## orthorhombic calcium magnesium oxide (CaMgO2) in Pmmn
r²SCAN results
longest Ca–X distance (X = first-shell neighbor): 2.393 Å

## Li2Ba2SbBi in P-6m2
PBEsol results
B0: 31 GPa

## orthorhombic vanadium dioxide (VO2) in Pca21, (100) surface, O termination above O and V, from the bulk band edges
HSE06 results
surface ionisation energy: 8.7 eV

## monoclinic CuAgSn4 in C2/c
r²SCAN results
Cu 3d projected DOS at the Fermi level (states/eV per Cu atom): 0.089
Ag 4d projected DOS at the Fermi level (states/eV per Ag atom): 0.056
Sn 5s projected DOS at the Fermi level (states/eV per Sn atom): 0.077
Sn 5p projected DOS at the Fermi level (states/eV per Sn atom): 0.41

## tetragonal AgInSiSe4 in I-4
r²SCAN results
remark: signs depend on the cell's orientation
NLO coefficient d14: 37.0 pm/V
NLO coefficient d31: -25.8 pm/V

## MnFe3B4 in Pmm2
r²SCAN results
Mn 3d projected DOS at the Fermi level (states/eV per Mn atom): 0.58
Fe 3d projected DOS at the Fermi level (states/eV per Fe atom): 0.73
B 2p projected DOS at the Fermi level (states/eV per B atom): 0.13

## damiaoite (PtIn2), Sn_Pt, substituted fraction x = 1/8
HSE06 results
substitutional energy: 2.0 eV

## Pnma Pd3B(110) on Fm-3m NaBr(100)
r2SCAN+rVV10 results
remark: this method failed a lab check: work of separation
W_sep: 0.65 J m⁻²